We ran r2SCAN+rVV10 on SbOF3 [P2_1/c] and found that its energy above the hull (EAH) is 59 meV atom⁻¹, its cohesive energy is 3.78 eV per atom, its ρ is 4.85 g/cm3 and its E_form (SOC) is -2.111 eV per atom. We ran r2SCAN+rVV10 on K2PtP2 [Cmcm] and found that its energy above the hull (EAH) is 29 meV atom⁻¹, its cohesive energy is 3.64 eV per atom, its ρ is 4.33 g/cm3 and its E_form (SOC) is -0.616 eV per atom. We ran r2SCAN+U on CsUF5 [Imma] and found that its energy above the hull (EAH) is 90 meV atom⁻¹ and its ρ is 4.63 g/cm3. We ran r²SCAN on Sr2Ga2O5 [Pbca] and found that its energy above the hull (EAH) is 0.0 meV atom⁻¹, its cohesive energy is 5.20 eV per atom and its ρ is 5.08 g/cm3. When Li6TiI8 [R-3m] is calculated with r2SCAN+U+rVV10, the energy above the hull (EAH) is 2 meV atom⁻¹, the ρ is 4.33 g/cm3 and the E_form (SOC) is -1.278 eV per atom. We ran r²SCAN on K2MgBeAs2 [Ibam] and found that its energy above the hull (EAH) is 75 meV atom⁻¹, its cohesive energy is 2.79 eV per atom and its ρ is 3.02 g/cm3. We ran r²SCAN on Tc2O3F2 [P-1] and found that its energy above the hull (EAH) is 19 meV atom⁻¹, its cohesive energy is 5.17 eV per atom and its ρ is 5.74 g/cm3. When CsBa2Cl5 [P2_1/c] is calculated with r2SCAN+rVV10, the energy above the hull (EAH) is 1 meV atom⁻¹, the cohesive energy is 4.33 eV per atom and the ρ is 3.78 g/cm3. When C8H24FeGe4N2S10 [I-4] is calculated with r2SCAN+rVV10, the energy above the hull (EAH) is 60 meV atom⁻¹, the cohesive energy is 3.92 eV per atom and the ρ is 2.18 g/cm3. When CaP2O6 [Cc] is calculated with r²SCAN, the energy above the hull (EAH) is 18 meV atom⁻¹, the cohesive energy is 5.58 eV per atom and the ρ is 2.85 g/cm3. When CaP2O6 (tetragonal) is measured, the density is 2.82 g/cm³. When RbNiH3 [P6_3/mmc] is calculated with r²SCAN, the energy above the hull (EAH) is 0.0 meV atom⁻¹, the cohesive energy is 2.74 eV per atom and the ρ is 3.53 g/cm3. We ran r2SCAN+U on Li12Mn2O9 [P1] and found that its energy above the hull (EAH) is 91 meV atom⁻¹ and its ρ is 2.50 g/cm3. We ran r2SCAN+rVV10 on C14H12N2O6 [P2_1/c] and found that its energy above the hull (EAH) is 428 meV atom⁻¹, its cohesive energy is 4.95 eV per atom and its ρ is 1.59 g/cm3. When Rb2KUCl8 [P2/m] is calculated with r2SCAN+U, the energy above the hull (EAH) is 84 meV atom⁻¹ and the ρ is 2.65 g/cm3. When hollandite TiO2 [I4/m] is calculated with r²SCAN, the energy above the hull (EAH) is 65 meV atom⁻¹, the cohesive energy is 6.72 eV per atom and the ρ is 3.45 g/cm3. As measured, TiO2 (I4/m) has a density of 3.46 g/cm³ (hollandite TiO2(H)). As measured, TiO2 (phase not stated) has a cohesive energy of 436 kcal/mol (298 K). We ran r2SCAN+rVV10 on GaAlTeS [P3m1] and found that its energy above the hull (EAH) is 107 meV atom⁻¹, its cohesive energy is 3.73 eV per atom, its ρ is 4.08 g/cm3 and its E_form (SOC) is -0.632 eV per atom.